VAsO5 in C2
functional: r²SCAN
total spin moment per formula unit: 0.00 μB